Calculated properties

Q: What does DFT (PBEsol) give for ScRuGe (P6̄2m)?
A: The formation energy is -0.83 eV per atom.

Task: estimate the r2SCAN+U result for Cr₂Ti₅O₁₃ (P1̄).
Answer: formation energy -3.04 eV per atom

Measurements on BiCl3 (phase not stated) find a formation enthalpy of -379.1 kJ/mol, or -0.9823 eV/atom (298 K).
Q: What does r2SCAN+rVV10 give for BiCl3 (Pnma)?
A: The formation energy is -1.22 eV per atom.

Task: estimate the DFT (r2SCAN) result for HfNbNiGe2 (C2/m).
Answer: formation energy -0.61 eV per atom

Q: What does r2SCAN+rVV10 give for Cs3GdP2S8 (P21)?
A: The formation energy is -1.30 eV per atom.

Task: estimate the PET-OMAD-S+D3(BJ) (machine-learned potential) result for Y₄Te₃SeS₃ (C2).
Answer: formation energy -1.77 eV per atom

Task: estimate the WC result for ScIn₂AlN₄ (Cmmm) (remark: doubtful: it includes the strain energy of another functional's geometry).
Answer: formation energy -0.82 eV per atom

Q: What does r2SCAN+rVV10 give for Rb₂Y₂PaSe₆ (C2/m)?
A: The formation energy is -1.93 eV per atom.

Q: What does DFT (r2SCAN) give for Sc₃Pd₁₂Cu (P4/mmm)?
A: The formation energy is -0.66 eV per atom.

Q: What does DFT (r2SCAN) give for NiSc₂S₄ (Imma)?
A: The formation energy is -1.63 eV per atom.

In experiments on LaNi3Cu2 (P6/mmm), the formation enthalpy is -128.3 kJ/mol (298 K).
Q: What does DFT (r2SCAN) give for LaNi3Cu2 (P6/mmm)?
A: The formation energy is -0.22 eV per atom.

Q: What does DFT (r2SCAN) give for Ca3Y2Te2SeS2 (R3m)?
A: The formation energy is -2.09 eV per atom.